DFT results

| crystal | symmetry | case | expt. | method | remark | result |
|---|---|---|---|---|---|---|
| Pd2GeO6 | No. 12 | - | - | rVV10 | - | conduction-band effective mass 0.92 m0 |
| RbAgHfTe3 | Cmcm | neutral Ag vacancy | - | r2SCAN+rVV10 | - | M_tot(with vacancy) − M_tot(pristine) 0.00 μ_B |
| anti-CdCl2-type diyttrium carbide | - | - | - | r2SCAN+rVV10 | - | Y-projected ⟨ω_ph⟩ 153 cm^-1; C-projected ⟨ω_ph⟩ 394 cm^-1 |
| K3CrPu2Se6 | No. 12 | - | - | r2SCAN+rVV10 | - | effective valence band density of states (300 K) 1.4e+19 cm⁻³; VB1–VB2 splitting in the spin channel of the VBM 0.20 eV; magnitude of the VBM offset between spin channels 1.26 eV |
| La3CuSnSe7 | No. 173 | F on the Se site, direct coordinates 0.1 0.25 0.47, Wyckoff symbol 6c | - | r2SCAN+rVV10 with HSE06 band edges | - | 300 K emission peak width (FWHM) for capture of a VBM hole by the -1 charge state 0.48 eV |
| BAs3N | No. 1 | - | - | DFT (r2SCAN) | - | cell volume per atom 23.1 A^3/atom |
| CuMg30NiO32 | No. 123 | - | - | r2SCAN+U | - | average volume of copper atoms by Bader partitioning 8.7 Å3; average volume of magnesium atoms by Bader partitioning 4.4 Å3; average volume of nickel atoms by Bader partitioning 8.7 Å3; average volume of oxygen atoms by Bader partitioning 13.9 Å3 |
| amorphous P0.9La0.1O2.4 on GaN | - | - | - | r2SCAN with hybrid band edges | a learned potential made the glass | valence band offset (GaN relative to P0.9La0.1O2.4) 0.304 eV |
| Ir3CuAl4 | No. 123 | - | - | DFT-PBEsol | - | average DOS within approximately ±0.4 eV of the Fermi level 0.220 states/eV per atom |
| ZrPtSi | No. 62 | - | - | DFT (r2SCAN) | - | Zr-projected ⟨ω_ph⟩ 180 cm^-1; Pt-projected ⟨ω_ph⟩ 112 cm^-1; Si-projected ⟨ω_ph⟩ 333 cm^-1 |
| BaMgZn2In2 | No. 164 | - | - | DFT (r2SCAN) | - | V_zz at the Ba nucleus -2.11 ×10²¹ V/m²; Ba quadrupolar asymmetry parameter η_Q 0.00; magnitude of the Ba quadrupole coupling constant 12.0 MHz; position of the highest-frequency peak in the barium NQR spectrum 6.02 MHz; V_zz at the Mg nucleus -0.02 ×10²¹ V/m²; V_zz at the Zn nucleus 4.09 ×10²¹ V/m² |
| LaBiO3 | No. 62 | electron transport | - | r2SCAN + spin-orbit coupling | - | maximum S²σ/τ at 300 K 17 ×10¹⁰ W/(m K² s); maximum S²σ/τ at 600 K 31 ×10¹⁰ W/(m K² s); maximum S²σ/τ at 900 K 35 ×10¹⁰ W/(m K² s) |
| Ru4Si3 | No. 62 | - | - | DFT (r2SCAN) | - | root-mean-square displacement of Ru along one axis at 298 K 0.060 Å; root-mean-square displacement of Si along one axis at 298 K 0.072 Å |
| Sr2Pd3Sb2As | No. 71 | - | - | DFT (r2SCAN) | - | interband contribution to ε_2 at 3 eV 9.4; interband contribution to ε_2 at 5 eV 5.9 |
| Na2AlBO4 | No. 82 | - | - | hybrid DFT (HSE06) | - | formation energy from the elements -2.49 eV atom⁻¹ |
| Sn8Ge7WF48 | Fmmm | - | - | r2SCAN0 | - | mass per unit volume 3.63 g/cm3; energy relative to competing phases 48 meV atom⁻¹ |
| CsCaInO3 | Cmcm | - | - | DFT (r2SCAN) | - | electron effective mass m_e* along the b direction 0.36 m0; effective mass of electrons along the crystallographic c axis 0.42 m0; electron effective mass along a 0.46 m0 |
| rock salt indium phosphide | - | - | InP (F-43m): band gap 1.3 eV (p-type) | MS2 | - | calculated electronic band gap 0.00 eV |
| Ca2FeRuB2 | No. 115 | - | - | r2SCAN+rVV10 | - | real part of the dielectric constant at a wavelength of 633 nm -2.6; imaginary part of the dielectric constant at a wavelength of 633 nm 11 |
| Ca3Ir2Ge3 | No. 63 | - | - | DFT (r2SCAN) | - | mass per unit volume 7.14 g/cm3 |
| Al2SiTe | No. 122 | - | - | r2SCAN + spin-orbit coupling | The undoped crystal's own electrons and holes change the coefficient by 10 μV/K or more up to 10¹⁸ per cm³ at 900 K, and the second set's often at heavier doping and lower temperature too. Those values hang on the gap, and on giving electrons and holes the same relaxation time. r2SCAN usually makes a gap too narrow. HSE06 gives these bands a gap of 1.45 eV | intrinsic Seebeck coefficient at 600 K with DOS scattering 31 μV K⁻¹; intrinsic Seebeck coefficient at 900 K with DOS scattering -102 μV K⁻¹ |
| CdI2 | P-3m1 | sheet, 2 layers | - | r2SCAN+D3(BJ) | - | cleavage energy 0.20 J/m2 |
| Fe4Co4SiGe3 | No. 6 | - | - | DFT-PBEsol | - | cell volume per atom 11.2 A^3/atom |
| BaNdCuO2(BO3) | No. 100 | temperature: 600 K | - | DFT (r2SCAN) | - | lattice thermal conductivity (κ_l) along [100] 2.1 W m⁻¹ K⁻¹; LTC along the b-axis 2.1 W m⁻¹ K⁻¹; κ_L along c 1.0 W m⁻¹ K⁻¹ |